Simulation summary

## LiTa3O8 (C2/c), at 300 K
r²SCAN results
phonon thermal conductivity (κph): 3.4 W m-1 K-1
isotopically pure κph: 3.4 W m-1 K-1
lattice thermal conductivity of a polycrystal with 100 nm grains: 2.6 W m-1 K-1
thermal diffusivity of the lattice: 1.2 mm²/s
heat capacity at constant volume (Cv): 2.71 MJ/(m³ K)
heat-capacity-weighted mean anharmonic linewidth relative to frequency (%): 3.3